Calculated properties

r2SCAN gives pyrochlore Ru2Bi2O7 a solar absorptance of a flat surface of 67 %, a luminous transmittance in daylight (10 nm film) of 68 %, a Q_LSP (−ε′/ε″) at 633 nm of 0.00, an optical reflectivity at a wavelength of 633 nm of 15 %, an avg. imaginary dielectric constant from band-to-band transitions (800–2500 nm) of 16.9 and an average 700–1350 nm optical absorption per particle volume for a small spherical nanoparticle in water of 14.11 μm² per μm³.